With DFT (r2SCAN), we obtain for chalcopyrite GaAlAs2 (I-42d) a formation energy of -0.54 eV atom⁻¹.

With r2SCAN+U, we obtain for PtFe₂O₆ (Pnnm) a formation energy of -1.07 eV atom⁻¹.